At the r2SCAN meta-GGA level, SiSnTi (Pm, no. 6) shows a magnetic moment of 0.00 μB per formula unit.
According to DFT-LDA, MnFe2Co3 (P4/mmm) has a total spin moment per formula unit of 13.85 μB.
At the HSE06 hybrid DFT level, Ca3MoO6 (R-3, no. 148) shows a magnetic moment of 0.00 μB/formula unit.
According to HSE06+D3, AlSbTeZn (R3m, no. 160) has a total magnetic moment of 0.00 μB/formula unit.
According to r2SCAN+rVV10, CsLuZnTe3 (Cmcm) has a net moment of 0.00 μB/formula unit.
At the r2SCAN+rVV10 level, As31GdSe32Te16 (Cm, no. 8) (remark: the magnetic order is undecided) shows a magnetic moment per formula unit of 7.00 μB.
According to r2SCANh, BaGe2S5 (C2, no. 5) has a total magnetization per formula unit of 0.00 Bohr magnetons.
According to r2SCAN meta-GGA, Ga3InTe6 (Cm, no. 8) has a net moment of 0.00 μB/formula unit.
According to r2SCAN meta-GGA, AlF3 (Pm-3m) has a magnetic moment of 0.00 μB/formula unit.
At the revPBE level, Cl3Cu2 (R-3c, no. 167) shows a total magnetic moment of 0.18 μB/formula unit.
At the r2SCAN meta-GGA level, CrO7TiY2 (Cmc21, no. 36) shows a magnetic moment per formula unit of 0.00 μB.
At the r2SCAN meta-GGA level, FeSi-type RhSn shows a magnetic moment per formula unit of 0.00 μB.
At the r2SCAN+rVV10 level, chalcostibite CuS2Sb shows a magnetic moment per formula unit of 0.00 μB.
According to r2SCAN meta-GGA, B6HfO18Sr7 (R-3, no. 148) has a net moment of 0.00 μB/formula unit.
According to GGA-PBE, CCo6Cr6 (Fd-3m, no. 227) has a magnetic moment per formula unit of 0.00 μB.
According to r2SCAN+rVV10, wolframite-type FeO4W (remark: other calculations of this phase find no net moment) has a net moment per formula unit of 4.00 μB.
According to r2SCAN meta-GGA, MoZn5 (Cmmm, no. 65) has a net moment per formula unit of 0.00 μB.
At the r2SCAN meta-GGA level, AgCuF5 (C2/c, no. 15) shows a total magnetic moment of 0.00 μB per formula unit.
At the HSE06 hybrid DFT level, CuZnRhO3 (R3m) shows a total magnetic moment of 0.00 μB per formula unit.
According to r2SCAN meta-GGA, O6Rb2TaV (C2/m, no. 12) has a net magnetic moment of 0.01 μB per formula unit.
According to r2SCAN meta-GGA, Ni8Rh2Zn (C2/m) has a total magnetic moment of 7.05 μB per formula unit.
At the r2SCAN meta-GGA level, half-Heusler IrSbTi shows a total magnetic moment of 0.00 μB per formula unit.
According to r2SCAN meta-GGA, AgBaSn (P63/mmc, no. 194) has a total magnetization per formula unit of 0.00 Bohr magnetons.
According to r2SCAN+rVV10, GdSbO4 (I41/a) has a total magnetic moment of 0.00 μB/formula unit.